First-principles data

r2SCAN gives Mn₂Fe₂Pt₃ [Imm2] (remark: doubtful: it relaxed to a cell whose proportions differ from the given one's by over 8%) a unit cell volume (14 atoms) of 201.1 Å³.
MS-PBEl predicts that TaWSi₂C₄ [P3m1] has a unit cell volume of 95.71 Å³ and a number of atoms in the cell of 8.
vdW-DF-cx predicts that MgZn₃O₄ [Pm3̄m] has a unit-cell volume of 78.58 Å³, a number of atoms in the cell of 8 and a volume per atom of 9.822 Å³.
MACE-MPA-0 (machine-learned potential) gives Sr3HfTi2O9 [Cmmm] a conventional cell volume of 387.4 Å³ and a number of formula units Z of 2.